Formula, Symmetry, Method, Result
CdZnTe2, P-4m2, MACE-MPA-0 (machine-learned potential), frequency of the lowest Γ-point optical mode (negative values denote imaginary frequencies) 30.59 cm^-1
TmAgSi, P-62m, r2SCAN meta-GGA, ε′(633 nm) 7.9; imaginary part of the relative permittivity at 633 nm 18
cubic spinel zinc indate, -, r2SCAN+rVV10, ΔHf -1.81 eV atom⁻¹
CoPt9Ga2, P4/mmm, r2SCAN meta-GGA, electronic DOS at the Fermi energy 0.71 per eV per atom